Calculated properties

Se_Sb in niobium iron antimonide half-Heusler (in the growth environment that most promotes this defect) was studied in r2SCAN with HSE06 band edges, where its formation energy with the Fermi level at midgap equals 1.28 eV.
Within DFT (r2SCAN), Sn2Mg3Ba (C2/m) (at a temperature of 300 K) is found to have a cutoff frequency for 50% of the phonon heat transport of 39 1/cm and a cutoff frequency for 90% of the phonon heat transport of 79 1/cm.
Within DFT (r2SCAN), Pt4RhNi4 (I4/mmm) is found to have an unscreened Drude ħω_p of 5.69 eV, a quasi-static Q_LSPR (−ε_1/ε_2) at 633 nm of 0.59, a solar energy absorption of an opaque layer of 26 %, a visible transmittance T_vis at a film thickness of 10 nm of 17 %, a spectral extent of optical hyperbolicity of 0.00 eV and a ⟨ε_2^inter⟩ (800–2500 nm) of 58.
CoSeS (P213) was studied in DFT (r2SCAN), where its maximum magnetic moment on an individual atom equals 1.09 μ_B, its saturation magnetisation μ_0M_s equals 0.25 T, its magnitude of the spin polarization at the Fermi level equals 100 % and its energy by which FM order is favored over the best competing order equals 86 meV per magnetic atom.
Mg2GaSbO6 (R3) was studied in DFT (r2SCAN), where its 11 component of the elastic stiffness tensor in Voigt notation equals 330 GPa, its 12 component of the elastic stiffness tensor in Voigt notation equals 130 GPa, its 13 component of the elastic stiffness tensor in Voigt notation equals 107 GPa, its 33 component of the elastic stiffness tensor in Voigt notation equals 313 GPa, its 44 component of the elastic stiffness tensor in Voigt notation equals 92.0 GPa and its 14 component of the elastic stiffness tensor in Voigt notation equals 14.0 GPa.
Ba2Pt6GaAs (R-3m) was studied in DFT (r2SCAN), where its zz component of the Ba electric-field-gradient tensor in its principal axis system equals -7.15 ×10²¹ V/m², its EFG asymmetry (Ba) equals 0.00, its Ba quadrupolar coupling magnitude equals 40.8 MHz, its highest-frequency Ba NQR line equals 20.4 MHz, its zz component of the Ga electric-field-gradient tensor in its principal axis system equals -11.3 ×10²¹ V/m² and its EFG asymmetry (Ga) equals 0.00.
Interstitial N in Ga3AlN4 (Pm) was studied in r2SCAN with HSE06 band edges (remark: further charges may be stable), where its 0–0 transition energy for hole capture starting from charge state 0 equals 2.05 eV, its relaxation energy for hole capture in charge state 0 equals 1.38 eV, its mean phonon energy of the q → q + 1 hole-capture transition with q = 0 equals 71 meV, its Huang–Rhys factor (lower bound) for hole capture in the 0 charge state equals 19.5 and its classical energy barrier for hole capture by multiphonon emission at charge 0 equals 0.08 eV.
Within r2SCAN+rVV10, Rb2AsP2 (Fmmm) is found to have a hull distance of 14 meV/atom, a cohesion energy of 2.91 eV per atom and a mass density of 3.17 g/cm3.
C16H17NO3S (P-1) was studied in r2SCAN+rVV10, where its V/N equals 9.3 Å3/atom.
CrCuF6 (R-3) was studied in r2SCAN+U shifted to the HSE06 gap, where its zero-frequency electronic refractive index equals 2.44, its high-frequency dielectric constant equals 5.94, its index of refraction at 589 nm equals 2.37, its Δn (long-wavelength limit) equals 0.173, its birefringence (λ = 589 nm) equals 0.208 and its lowest photon energy with direct absorption coefficient α_dir ≥ 1 μm⁻¹ equals 1.75 eV.
Within DFT (r2SCAN), Ru4Zr20Sb8F (Cm) (spin-paired calculation) is found to have an E_form of -0.78 eV per atom.
the (101) Ga2RuNi surface (P4/mmm) (spin-paired calculation) was studied in DFT (r2SCAN), where its vacuum work function equals 4.69 eV.